crystal; space group; method; remark; result
tetragonal Mn8In; I4/mmm; MACE-MPA-0 (machine-learned potential); -; cell volume V (Z = 2) 222.0 Å³
LaAlSi; I41md; r2SCAN meta-GGA; -; "cell volume V 275.9 Å³; number of formula units Z 4; volume per atom 22.99 Å³"
hexagonal La2SSe2; P-6m2; DFT-LDA; -; cell volume V (Z = 1) 165.0 Å³
monoclinic SrGa2I4; C2/m; r2SCAN+rVV10; -; cell volume V (Z = 2) 564.9 Å³
Nd2NiSb4; P-4m2; r2SCAN meta-GGA; -; cell volume V (7 atoms) 185.4 Å³
tetragonal RbMgRu4AlAs3; I4/mmm; r2SCAN meta-GGA; -; "cell volume V 801.6 Å³; number of atoms in the cell 40"
monoclinic Sr3Co2O6; C2/m; r2SCAN+U; -; "cell volume V 299.6 Å³; number of formula units Z 2; volume per atom 13.62 Å³"
monoclinic ScYO3; C2/m; DFT (PBEsol); -; cell volume V (Z = 4) 242.7 Å³
Ta5W3; P4/mmm; PET-OMAD-S (machine-learned potential); -; "cell volume V 134.7 Å³; number of atoms in the cell 8; volume per atom 16.84 Å³"
Au5Sn4Bi; P3m1; BEEF-vdW; -; "cell volume V 261.7 Å³; number of formula units Z 1; volume per atom 26.17 Å³"
hexagonal Cu3Mg2TaO6; P6_3/mcm; r2SCAN+U; -; cell volume V (24 atoms) 283.4 Å³
cubic Li3TaS4; P-43m; r2SCAN meta-GGA; -; "cell volume V 222.4 Å³; number of formula units Z 1; volume per atom 27.80 Å³"
trigonal MgZnNF; P3m1; SevenNet-0 (machine-learned potential); -; "cell volume V 56.39 Å³; number of atoms in the cell 4"
cubic InCu; Pm-3m; PW91; -; cell volume V (Z = 1) 35.60 Å³
orthorhombic TiVC; Cmmm; DFT (PBEsol); -; "cell volume V 141.4 Å³; number of atoms in the cell 12"
AgYS2; I41/amd; OFR2; -; "cell volume V 339.7 Å³; number of atoms in the cell 16"
tetragonal WVN2; P4/mmm; DFT (PBEsol); doubtful; cell volume V (Z = 1) 37.24 Å³
Ti3Nb2Ru3; Cmmm; DFT (PBEsol); -; cell volume V (Z = 2) 240.5 Å³
In2Ga3N5; R3m; GFN1-xTB (tight binding); -; "cell volume V (hexagonal axes) 433.9 Å³; number of atoms in the cell 30; volume per atom 14.46 Å³"
orthorhombic Ga3In2N4Sb; Imm2; HSE12s; -; cell volume V (Z = 2) 336.1 Å³
trigonal CsAu5Sn4; P-3m1; DFT (PBE); -; "cell volume V 274.8 Å³; number of atoms in the cell 10"
RuWPtAl; F-43m; PET-OMat-S (machine-learned potential); -; cell volume V (16 atoms) 241.1 Å³
YScIn6; P4/mmm; HSE06 hybrid DFT; -; "cell volume V 193.1 Å³; number of atoms in the cell 8; volume per atom 24.13 Å³"
rhombohedral Ge3Ga2Te6; R3m; rev-vdW-DF2; -; cell volume V (hexagonal axes, Z = 3) 899.6 Å³
tetragonal PbFeCO2; P4/mmm; rev-vdW-DF2; -; "cell volume V 58.72 Å³; number of formula units Z 1; volume per atom 11.74 Å³"
tetragonal Sc3ZrIr2Rh2; P4mm; DFT (PBEsol); -; cell volume V (Z = 1) 132.2 Å³
monoclinic MnSbO2I; P2_1/m; r2SCAN meta-GGA; not the ground state; cell volume V (10 atoms) 217.9 Å³
cubic Ce4As3; I-43d; r2SCAN+rVV10; -; cell volume V (28 atoms) 744.8 Å³
monoclinic Zn2V4O9; C2/m; r2SCAN+U; -; "cell volume V 309.6 Å³; number of formula units Z 2"
cubic YHf3; Pm-3m; r2SCAN meta-GGA; -; "cell volume V 97.24 Å³; number of formula units Z 1"
cubic MnFeCoAl; F-43m; r2SCAN meta-GGA; -; cell volume V (Z = 4) 190.7 Å³
CsY2InS4; P-6m2; r2SCAN+rVV10; -; "cell volume V (Z = 1) 215.2 Å³; volume per atom 26.90 Å³"